[r²SCAN] Zr3GeP (space group Cmcm, orthorhombic) (remark: metallic, and in good metals electrons carry most of the heat): Pugh's ratio B/G = 2.26, longitudinal acoustic velocity = 5.64 km/s, speed of sound (transverse waves) = 2.98 km/s, vm = 3.33 km/s, ΘD = 364 K, minimum lattice thermal conductivity κ_min = 0.87 W m-1 K-1
[r2SCAN+rVV10] KNpCl5 (space group C2/c): V/N = 31.0 Å^3/atom
[r2SCAN+rVV10] Cs2LiAlBr6 (space group Fm-3m, cubic): avg. Bader vol. (Cs) = 35.4 Å³, avg. Bader vol. (Li) = 4.1 Å³, avg. Bader vol. (Al) = 5.1 Å³, avg. Bader vol. (Br) = 36.0 Å³
[r2SCAN+rVV10 with HSE06 band edges] NbRu(101)/MgSb2O6(100) interface (remark: this method failed a lab check: a barrier's change between two metals on one substrate): Schottky barrier to the conduction band = -0.23 eV, Schottky barrier to the valence band = 3.51 eV
[r²SCAN] SrCrSnAs2 (space group C2/m, monoclinic): V/N = 25.4 Å^3/atom
[r²SCAN] Hf4CoPt (space group I422, tetragonal): average net Bader charge per Hf atom = 0.99 e, average net Bader charge per Co atom = -1.49 e, average net Bader charge per Pt atom = -2.47 e
[r²SCAN] Ba5B4O10F2 (space group C2/c, monoclinic): effective electron mass at 22° to the c direction = 0.71 mₑ, electron effective mass me* at 4° to [101] = 0.87 mₑ, me* along b = 3.3 mₑ
[r2SCAN with HSE06 band edges] lanthanum selenite (La2(SeO3)3) (space group Pnma, orthorhombic), V_La defect (remark: further charges may be stable): transition level ε(3-/-) measured from the VBM = 1.93 eV, transition level ε(3-/-) measured down from the CBM = 3.12 eV
[r²SCAN] Ac2CuRuO6 (space group I4/m, tetragonal): site-projected magnetic moment of Cu = 0.50 Bohr magnetons, site-projected magnetic moment of Ru = 1.28 Bohr magnetons
[r²SCAN] γ-aluminium hydride: average on-site force constant of Al = 238 N/m, average on-site force constant of H = 91 N/m
[PBEsol] zincblende zinc(II) selenide, R3m starting geometry: ΔHf = -0.67 eV per atom; vs experiment: formation enthalpy -163.2 kJ/mol (zincblende, 300 K)
[r²SCAN] SrNiAs2 (space group Cmcm, orthorhombic): ΔHf = -0.81 eV per atom
[r2SCAN with HSE06 band edges] alpha-magnesium pyrovanadate (space group P21/c, monoclinic), F_O defect, 4e position (0.32, 0.63, 0.65), grown under conditions most conducive to this defect (remark: further charges may be stable): energy of formation for net charge +1 with the electron chemical potential at the VBM = -2.00 eV, energy of formation for net charge 0 with the electron chemical potential at the VBM = 0.74 eV
[r²SCAN] NaCuZrSe2S (space group C2/m, monoclinic): me* along b = 0.29 mₑ, me* at 7° from the (100) plane normal = 6.1 mₑ, effective electron mass at 7° to the c direction = 20 mₑ
[HSE06] PbZn3Te2Se2 (space group Cmm2, orthorhombic): theoretical density = 5.915 g/cm^3, average nearest-neighbour interatomic distance = 2.584 Å, lattice constant a = 8.356 Å, length of lattice vector b = 9.625 Å, c = 5.699 Å, mean bond length at the Te site for 3-fold coordination = 2.729 Å
[a dielectric-dependent hybrid+SOC] interface of PbTiO3 with Ag0.5K0.5NbO3, coherently strained to (001)-oriented SrTiO3: band offset VBM(PbTiO3) − VBM(K0.5Ag0.5NbO3) = 0.665 eV, calculated Eg(PbTiO3) = 2.410 eV, calculated Eg(K0.5Ag0.5NbO3) = 2.588 eV